Simulation summary

Compound, Space group, Case, Functional, Remark, Result
N2SiTi3, No. 194, -, r2SCAN with the coupling to phonons, -, "Sommerfeld coefficient γ (r2SCAN, SOC-corrected where applicable) 8.31 mJ/(mol K²)"
IrRhTi2, No. 65, -, r²SCAN, -, plasma frequency ωp 5.52 eV; rms band velocity at the Fermi level 3.96 ×10⁵ m/s; product of resistivity and mean free path 7.08 ×10⁻¹⁶ Ω m²; smallest principal plasma frequency 5.12 eV; plasma frequency along the direction where it is highest 6.23 eV; ρλ product along the best axis 5.40 ×10⁻¹⁶ Ω m²
Ni5Ta, No. 216, +2.4% uniaxial strain along [111], MVS, -, DOS within ~0.2 eV of EF 0.769 states/eV per atom
Cu2HgS2SeSiTe, No. 8, -, SevenNet-l3i5 (machine-learned potential), without LO-TO splitting, highest phonon wavenumber at q = 0 (without LO–TO splitting) 450 cm⁻¹
Ba2CoAgC, P4/mmm, at 1.5 GPa, r²SCAN, -, minimum optical phonon frequency ω_min at the Γ point (imaginary modes negative) 29.29 cm⁻¹
HNaO, No. 11, -, r2SCAN+rVV10 and r2SCAN, -, average electronic permittivity εel 2.29
AsNiZr, No. 187, -, r²SCAN, -, Zr 4d PDOS at EF (states/eV/Zr atom) 1.19; Ni 3d PDOS at EF (states/eV/Ni atom) 0.54; As 4s PDOS at EF (states/eV/As atom) 0.010; As 4p PDOS at EF (states/eV/As atom) 0.076
PtTi, No. 198, on the lattice of PtAl, r²SCAN, -, aggregate compressional wave velocity VP 4.671 km s⁻¹; transverse acoustic velocity vT in polycrystalline form 0.763 km s⁻¹; Debye temperature derived from elastic moduli 106.6 K
AlPt2Sr2, No. 43, -, r²SCAN, "metallic, and in good metals electrons carry most of the heat", bulk-to-shear modulus ratio 2.11; P-wave velocity VP 3.69 km s⁻¹; transverse sound velocity 1.99 km s⁻¹; average sound velocity 2.22 km s⁻¹; T_Debye 229 K; minimum lattice thermal conductivity κ_min 0.51 W/mK
RbLiPb2S3, Cm, -, HSE06, -, calculated minimum direct band gap 2.378 eV; directionally averaged hole effective mass (harmonic mean) 2.357 m_0
AgF8Li2Sn, No. 65, -, r²SCAN, -, electron effective mass along [100] 20 m_0
SrCaMgSbAs, Cmc21, -, r2SCAN+rVV10, -, shortest Mg–As distance 2.65 angstrom; shortest Mg–Sb distance 2.91 angstrom; shortest Ca–As distance 2.93 angstrom; shortest Sr–As distance 3.15 angstrom